Calculations on AgPd3AuSn (P1) with PET-OMat-S (machine-learned potential) yield a bulk modulus K of 130 GPa.
Calculations on YU₃P₄ (Cmmm) with DFT (r2SCAN) yield an absorptive part of the interband relative permittivity at 3 eV of 9.6 and an absorptive part of the interband relative permittivity at 5 eV of 7.6.
With PBEsol+DMFT, we obtain for Mn₂Ni₃Cu (P4/mmm) (on the lattice of Mn2Pd3Cu) a largest long-lived d-shell local moment in the paramagnetic state of 3.754 Bohr magnetons and a largest instantaneous d-shell magnetic moment of 3.869 Bohr magnetons.
With DFT (r2SCAN), we obtain for Sr₅Mg (C2/m) a cohesion energy of 1.77 eV atom⁻¹ and a ρ_calc of 2.53 g/cm^3.
Calculations on C₁₃H₁₅NO₄ (P1̄) with r2SCAN+rVV10 yield an electric field gradient Vzz at N of 10.3 ×10²¹ V/m², an EFG asymmetry (N) of 0.78, a magnitude of CQ(N) of 5.11 MHz and a highest nuclear quadrupole resonance frequency of nitrogen of 4.83 MHz.
With DFT (r2SCAN), we obtain for SrCuAs (P6̄m2) a shear modulus of 42.9 GPa, a Young's modulus of 105 GPa, a Poisson's ratio of 0.23, a ρ_calc of 5.58 g/cm^3, a bulk modulus −V(∂P/∂V) of 62.9 GPa and an A^U of 0.34.
With HSE06 with spin–orbit coupling, we obtain for electrons in the conduction band of NaCu₂NbS₄ (Ama2) a maximum S²σ/τ at room temperature for abs(S) ≥ 100 μV/K of 9.0 ×10¹⁰ W/(m K² s).
Calculations on ZrCuSiAs (P4/nmm) with revTPSS yield a calculated energy band gap of 0.00 eV.
Calculations on alpha-Ta2C (P-3m1) (+2.4% shear strain between [11-20] and [1-100]) with DFT (r2SCAN) (remark: doubtful) yield an average band velocity magnitude at EF of 4.528 10⁵ m/s.
Calculations on CrTa₄NbB₆ (P2/m) with WC yield an electronic DOS in a window of about ±0.4 eV centered on the Fermi energy of 0.303 states/eV per atom.
Calculations on Y₂RuSn₂ (Ibam) with DFT (r2SCAN) yield an absorptive part of the interband relative permittivity at 0.5 eV of 51, an absorptive part of the interband relative permittivity at 0.75 eV of 41, an absorptive part of the interband relative permittivity at 1 eV of 22, an absorptive part of the interband relative permittivity at 1.25 eV of 26, an absorptive part of the interband relative permittivity at 1.5 eV of 23 and an absorptive part of the interband relative permittivity at 2 eV of 15.
With HSE06 with spin–orbit coupling, we obtain for holes in InTeBr (P21/c) a largest ratio of power factor to scattering time at room temperature of 3.6 ×10¹⁰ W/(m K² s), a largest ratio of power factor to scattering time at 600 K of 9.5 ×10¹⁰ W/(m K² s) and a largest ratio of power factor to scattering time at 900 K of 16 ×10¹⁰ W/(m K² s).
With r2SCAN+rVV10, we obtain for SbNS2Cl6 (Immm) an electron band mass of 0.62 m₀.
Calculations on Lu₃As₂Se (P3̄m1) with DFT (r2SCAN) yield a Bader volume averaged over Lu sites of 14.9 Å³, a Bader volume averaged over As sites of 30.4 Å³ and a Bader volume averaged over Se sites of 30.6 Å³.
Calculations on C₂H₄F₇OSb (P2₁/c) with r2SCAN+rVV10 yield a Bader volume averaged over Sb sites of 8.2 Å³, a Bader volume averaged over H sites of 5.0 Å³, a Bader volume averaged over C sites of 7.3 Å³, a Bader volume averaged over O sites of 13.2 Å³ and a Bader volume averaged over F sites of 15.5 Å³.
With r2SCAN shifted to the HSE06 gap, we obtain for Fr₃(B₁₂H₁₂)Br (R3̄m) a zero-frequency electronic refractive index of 1.77, an ε∞ of 3.13, a n at 589 nm of 1.80, a birefringence in the long-wavelength limit of 0.003, a 589 nm birefringence of 0.004 and an Abbe no. of 42.